r2SCAN run on barium calcium aluminum oxide BaCaAl4O8 in Imm2 finished: strongest infrared line = 793 cm-1, strongest infrared line's intensity = 1043 km/mol, total infrared intensity = 8674 km/mol, highest polar longitudinal frequency = 953 cm-1
r2SCAN run on ZrSnSi2O7 in C2 finished: strongest infrared line = 866 cm-1, strongest infrared line's intensity = 2465 km/mol, total infrared intensity = 12359 km/mol, highest polar longitudinal frequency = 1083 cm-1
r²SCAN+U and HSE06 run on manganese tin oxide Mn3SnO8 in P6_3mc finished: strongest infrared line = 469 cm-1, strongest infrared line's intensity = 5870 km/mol, total infrared intensity = 11538 km/mol, highest polar longitudinal frequency = 782 cm-1
r²SCAN+rVV10 and r²SCAN run on lead bismuth selenide Pb2Bi2Se5 in P-3m1 finished: strongest infrared line = 65 cm-1, strongest infrared line's intensity = 3622 km/mol, total infrared intensity = 4637 km/mol, highest polar longitudinal frequency = 172 cm-1
r2SCAN run on AgInZrS4 in Imma finished: strongest infrared line = 178 cm-1, strongest infrared line's intensity = 714 km/mol, total infrared intensity = 4081 km/mol, highest polar longitudinal frequency = 349 cm-1
r2SCAN run on KTh2V3O12 in C2/c finished: strongest infrared line = 814 cm-1, strongest infrared line's intensity = 3938 km/mol, total infrared intensity = 18129 km/mol, highest polar longitudinal frequency = 968 cm-1
r2SCAN run on Bi2(SeO4)(TeO3)2 in C2/c finished: strongest infrared line = 601 cm-1, strongest infrared line's intensity = 2048 km/mol, total infrared intensity = 11998 km/mol, highest polar longitudinal frequency = 895 cm-1
r²SCAN+rVV10 and r²SCAN run on BaAg2GeSe4 in I222 finished: strongest infrared line = 273 cm-1, strongest infrared line's intensity = 214 km/mol, total infrared intensity = 1101 km/mol, highest polar longitudinal frequency = 289 cm-1
r²SCAN+rVV10 and HSE06 run on C2H4CuN8O2 in P-1 finished: strongest infrared line = 3323 cm-1, strongest infrared line's intensity = 3055 km/mol, total infrared intensity = 13057 km/mol, highest polar longitudinal frequency = 3378 cm-1
r²SCAN+rVV10 and r²SCAN run on Sr3Si2P4 in C2/c finished: strongest infrared line = 438 cm-1, strongest infrared line's intensity = 859 km/mol, total infrared intensity = 4551 km/mol, highest polar longitudinal frequency = 507 cm-1
r²SCAN+rVV10 and r²SCAN run on barium aluminum phosphide Ba3AlP3 in Cmce finished: strongest infrared line = 134 cm-1, strongest infrared line's intensity = 704 km/mol, total infrared intensity = 4161 km/mol, highest polar longitudinal frequency = 410 cm-1
r²SCAN+rVV10 and r²SCAN run on Cd2TeSe in R3m finished: strongest infrared line = 149 cm-1, strongest infrared line's intensity = 281 km/mol, total infrared intensity = 574 km/mol, highest polar longitudinal frequency = 196 cm-1 [experimental value: CdSe0.5Te0.5 (alloy, wurtzite, P63mc): zone-centre LO phonon 157 cm⁻¹ (single crystal, 300 K, CdTe-like mode, average of A1 and E1, far-infrared reflectivity)]
r2SCAN run on β-strontium imide finished: strongest infrared line = 152 cm-1, strongest infrared line's intensity = 599 km/mol, total infrared intensity = 1710 km/mol, highest polar longitudinal frequency = 3307 cm-1
r2SCAN run on cubic perovskite AgZnF3 finished: strongest infrared line = 158 cm-1, strongest infrared line's intensity = 427 km/mol, total infrared intensity = 1059 km/mol, highest polar longitudinal frequency = 528 cm-1
r²SCAN+rVV10 and r²SCAN run on Ba2Zr3S8 in C2/m finished: strongest infrared line = 136 cm-1, strongest infrared line's intensity = 1449 km/mol, total infrared intensity = 8862 km/mol, highest polar longitudinal frequency = 374 cm-1
r²SCAN+rVV10 and r²SCAN run on barium platinum sulfide Ba6PtS5 in C2/m finished: strongest infrared line = 159 cm-1, strongest infrared line's intensity = 1259 km/mol, total infrared intensity = 4144 km/mol, highest polar longitudinal frequency = 249 cm-1
r²SCAN+rVV10 and HSE06 run on Ag2OF3 in P-1 finished: strongest infrared line = 408 cm-1, strongest infrared line's intensity = 394 km/mol, total infrared intensity = 1120 km/mol, highest polar longitudinal frequency = 559 cm-1
r²SCAN+rVV10 and r²SCAN run on W3Te4Se2 in P-6m2 finished: strongest infrared line = 202 cm-1, strongest infrared line's intensity = 243 km/mol, total infrared intensity = 283 km/mol, highest polar longitudinal frequency = 293 cm-1
r²SCAN+rVV10 and r²SCAN run on strontium arsenide SrAs in P-62m finished: strongest infrared line = 127 cm-1, strongest infrared line's intensity = 107 km/mol, total infrared intensity = 310 km/mol, highest polar longitudinal frequency = 200 cm-1
r2SCAN run on CuZrNS in R-3m finished: strongest infrared line = 474 cm-1, strongest infrared line's intensity = 2625 km/mol, total infrared intensity = 4547 km/mol, highest polar longitudinal frequency = 654 cm-1
r²SCAN+U and HSE06 run on CsVF4 in P2/c finished: strongest infrared line = 548 cm-1, strongest infrared line's intensity = 626 km/mol, total infrared intensity = 1942 km/mol, highest polar longitudinal frequency = 662 cm-1
r2SCAN run on BaH2TeO2F4 in Pmn2_1 finished: strongest infrared line = 3468 cm-1, strongest infrared line's intensity = 1450 km/mol, total infrared intensity = 5697 km/mol, highest polar longitudinal frequency = 3545 cm-1
r²SCAN+rVV10 and r²SCAN run on indium(III) telluride in Imm2 finished: strongest infrared line = 138 cm-1, strongest infrared line's intensity = 235 km/mol, total infrared intensity = 694 km/mol, highest polar longitudinal frequency = 197 cm-1
r2SCAN run on magnesium peroxide in Pa-3 finished: strongest infrared line = 428 cm-1, strongest infrared line's intensity = 416 km/mol, total infrared intensity = 893 km/mol, highest polar longitudinal frequency = 599 cm-1
r2SCAN run on indium gallium oxide InGa3O6 in P-1 finished: strongest infrared line = 567 cm-1, strongest infrared line's intensity = 1314 km/mol, total infrared intensity = 6311 km/mol, highest polar longitudinal frequency = 779 cm-1
r2SCAN run on RbSr(BH4)3 in Pna2_1 finished: strongest infrared line = 2387 cm-1, strongest infrared line's intensity = 937 km/mol, total infrared intensity = 5550 km/mol, highest polar longitudinal frequency = 2480 cm-1
r2SCAN run on silver bismuth oxide Ag2BiO3 in Pnn2 finished: strongest infrared line = 269 cm-1, strongest infrared line's intensity = 1062 km/mol, total infrared intensity = 4028 km/mol, highest polar longitudinal frequency = 516 cm-1
r2SCAN run on lanthanum fluoride selenide in P-6m2 finished: strongest infrared line = 304 cm-1, strongest infrared line's intensity = 559 km/mol, total infrared intensity = 1161 km/mol, highest polar longitudinal frequency = 373 cm-1
r²SCAN+U and HSE06 run on SrFe3(CO3)4 in R3 finished: strongest infrared line = 1373 cm-1, strongest infrared line's intensity = 8203 km/mol, total infrared intensity = 16609 km/mol, highest polar longitudinal frequency = 1603 cm-1
r2SCAN run on KBOC in R3m finished: strongest infrared line = 1329 cm-1, strongest infrared line's intensity = 4253 km/mol, total infrared intensity = 15880 km/mol, highest polar longitudinal frequency = 1439 cm-1
r²SCAN and HSE06 run on magnesium chromium vanadium sulfide Mg2Cr3VS8 in R-3m finished: strongest infrared line = 380 cm-1, strongest infrared line's intensity = 1136 km/mol, total infrared intensity = 5429 km/mol, highest polar longitudinal frequency = 415 cm-1
r²SCAN+U+rVV10 and HSE06 run on molybdenum oxytrichloride in P2_1/c finished: strongest infrared line = 342 cm-1, strongest infrared line's intensity = 210 km/mol, total infrared intensity = 900 km/mol, highest polar longitudinal frequency = 1058 cm-1